## orthorhombic Bi4Ca3 in Cmcm
r2SCAN+rVV10 results
net moment per formula unit: 0.00 μB

## tetragonal MgBaSi4O10 in P4/ncc
r2SCAN results
magnetic moment per formula unit: 0.00 μB

## KLi3Mn4F12 in Im-3
r2SCAN+U results
net magnetic moment per formula unit: 0.00 μB

## cubic Rh2MnMg in Fm-3m
LAK results
remark: not the ground state
total spin moment: 4.46 μB per formula unit

## orthorhombic gadolinium oxyfluoride in Fddd
PBE+U results
magnetic moment per formula unit: 0.00 μB

## hexagonal erbium disilicide
HSE06 results
remark: not the ground state
net magnetic moment: 3.11 μB per formula unit

## monoclinic Al2RbF7 in P2/c
r2SCAN results
magnetic moment per formula unit: 0.00 μB

## monoclinic Ir3Rb2O8 in C2/m
r2SCAN results
magnetic moment: 0.00 μB per formula unit

## rhombohedral GaGdO2 in R-3m
r2SCAN results
remark: the magnetic order is undecided
total magnetic moment: 0.00 μB per formula unit

## CrTiF8 in I41/a
r2SCAN+U+rVV10 results
remark: the magnetic order is undecided
magnetic moment: 0.00 μB/formula unit

## ErTaC2 in R-3m
r2SCAN results
remark: 4f moments left out
net magnetic moment: 0.00 μB per formula unit

## monoclinic FeLi2O3 in C2
r2SCAN results
net magnetic moment: 0.00 μB/formula unit

## BiMo2O7 in P21/m
r2SCAN+rVV10 results
total magnetic moment: 0.00 μB/formula unit

## monoclinic Ga2Fe3Nb in C2/m
r2SCAN results
total spin moment per formula unit: 0.00 μB

## rhombohedral Ir4FeSi2 in R-3m
OFR2 results
remark: another spin order may be lower
magnetic moment per formula unit: 3.97 μB

## orthorhombic Fe3Sc2Ge5 in Ibam
PBE results
magnetic moment: 0.00 μB/formula unit

## Mn2BrI5 in Amm2
vdW-DF2 results
remark: another spin order may be lower
magnetic moment: 8.00 μB/formula unit

## trigonal Cr2MnO8 in P-3
r2SCAN+U+rVV10 results
remark: the magnetic order is undecided
net magnetic moment per formula unit: 3.00 μB

## monoclinic CaSrBa2Li2Si2N6 in Cc
r2SCAN results
total spin moment: 0.00 μB per formula unit

## tetragonal AlNb2Ti in P42/mmc
r2SCAN results
magnetic moment: 0.00 μB per formula unit

## Mn3CuAl4 in Pmmm
r2SCAN results
magnetic moment: 0.00 μB/formula unit

## shcherbinaite (vanadium pentoxide)
r2SCAN+U results
net magnetic moment per formula unit: 0.00 μB

## triclinic Ta3MnBi12O28 in P1
r2SCAN results
remark: the magnetic order is undecided
total spin moment per formula unit: 2.00 μB

## BaUO3Br in I4mm
r2SCAN+rVV10 results
remark: the magnetic order is undecided
magnetic moment per formula unit: 1.00 μB